Simulation summary

1. K2La2SSe3 (space group P3m1): DD-r²SCANH theoretical band gap Eg 3.79 eV
2. YMo16O44 (space group P1): r²SCAN+U formation energy per atom -2.04 eV/atom
3. trigonal Te (space group P3121), N on Te's site: DD-RSH-CAM (0/1−) thermodynamic transition level above the valence band edge 0.00 eV, (0/1−) thermodynamic transition level below the conduction band edge 0.45 eV
4. AlCo3Ge3Ni (space group R3): r2SCAN meta-GGA mean Co Bader volume 12.8 Å³, mean Ni Bader volume 11.6 Å³, mean Al Bader volume 5.4 Å³, mean Ge Bader volume 13.5 Å³
5. GeInTe2(021) slab (space group P21/c): r²SCAN+rVV10 surface formation energy 0.28 J/m²
6. BiFe2O6Sb (space group Cmc21): r²SCAN+U net magnetic moment μ 0.00 μB per atom
7. Cd4S3Se (space group Pm), neutral Se vacancy, 32-atom cell, from the pure elements: DFT (PBEsol) ΔEf 2.51 eV
8. P3PrZn3 (space group P63/mmc), Ga_Zn defect (3-fold site), 1 of 18 replaced: GAM DOS near EF (about ±0.4 eV) 0.877 states/eV per atom, spin polarisation near the Fermi level 95.60 %, total magnetization of the cell 13.12 μ_B, maximum local spin moment 2.180 μ_B